crystal & symmetry & functional & result \\
\hline
hydrogen silsesquioxane & Ccc2 & r²SCAN+D4 & cell volume 366.8 Å³; number of atoms in the cell 28 \\
W₂SeTe₃ & P3m1 & r²SCAN+rVV10 & volume of the conventional unit cell 145.9 Å³; number of formula units Z 1 \\
Nb₂Ru₅ZnB₂ & P4/mbm & DFT-r2SCAN & conventional cell volume 254.8 Å³; number of formula units Z 2 \\
HfTiSe2Te2 & Pm & vdW-DF-C09 & unit-cell volume 149.7 Å³; number of formula units Z 1 \\
SnGe & I-4m2 & DFT-PBEsol & volume of the conventional unit cell 90.20 Å³; number of formula units Z 2 \\
NbTe4I & P21/c & r²SCAN+rVV10 & unit cell volume 1604 Å³; number of atoms in the cell 48 \\
BaAl2TiO6 & I-42m & DFT-PBEsol & unit cell volume (Z = 2) 211.2 Å³; volume per atom 10.56 Å³ \\
Ca₃Cu₂In₇ & R3̄m & DFT-r2SCAN & volume of the unit cell (hexagonal axes) 864.4 Å³; number of formula units Z 3 \\
CdAuF₅ & P1̄ & PET-OMat-S+D3(BJ) (machine-learned potential) & unit cell volume 116.0 Å³; number of atoms in the cell 7; volume per atom 16.57 Å³ \\
ordered Cd₀.₅Hg₀.₅S & P4̄m2 & DFT-PBEsol & volume of the unit cell 100.4 Å³; number of atoms in the cell 4 \\
AsSe₂ & P2₁ & DFT-r2SCAN & cell volume V 660.2 Å³; number of formula units Z 8; volume per atom 27.51 Å³ \\
FeAlO2(OH)2 & Fdd2 & DFT-r2SCAN & volume of the unit cell (Z = 8) 487.7 Å³ \\
Ga4P2SbAs & Pm & BEEF-vdW & unit cell volume 191.9 Å³; number of formula units Z 1; volume per atom 23.98 Å³ \\
cesium tetrachlorozincate & I4/mmm & PBEsol+D3 & volume of the conventional unit cell (14 atoms) 415.5 Å³ \\
gold & Fm3̄m & CHGNet 0.3.0 (machine-learned potential) & volume of the conventional unit cell 72.60 Å³; number of atoms in the cell 4; volume per atom 18.15 Å³ \\
NbVW & I4mm & optB86b-vdW & cell volume V (6 atoms) 93.67 Å³ \\
Ni₅Cu₂Au₂ & Immm & EAM (force field) & unit cell volume 223.0 Å³; number of atoms in the cell 18 \\
scandium aluminate & Cc & DFT-PBE & unit cell volume 295.1 Å³; number of formula units Z 4 \\
In₃Al₂N₂P₃ & R3m & GAM & unit cell volume (hexagonal axes) 594.6 Å³; number of atoms in the cell 30 \\
B2 nickel monoaluminide & Pm3̄m & DFT-PBE & unit cell volume 24.23 Å³; number of formula units Z 1 \\
Al₃InGa₄As₈ & P3m1 & PET-MAD-S 1.6 (machine-learned potential) & volume of the conventional unit cell 376.7 Å³; number of formula units Z 1; volume per atom 23.54 Å³ \\
tantalum disilicide & Cmcm & DFT (LDA) & volume of the unit cell (Z = 4) 173.5 Å³ \\
Re₃CoOs & Pmma & DFT-r2SCAN & volume of the conventional unit cell (40 atoms) 548.0 Å³ \\
CdCoF4 & P4/mmm & MACE-MPA-0 (machine-learned potential) & unit-cell volume 73.81 Å³; number of atoms in the cell 6; volume per atom 12.30 Å³ \\